Calculated properties

Nb1 O8 Sc1 Si2 [I-4m2] / DFT-PBEsol / unit cell volume 248.7 Å³ / number of formula units Z 2 / volume per atom 10.36 Å³
InN [F-43m] / MS0 / unit cell volume (8 atoms) 125.9 Å³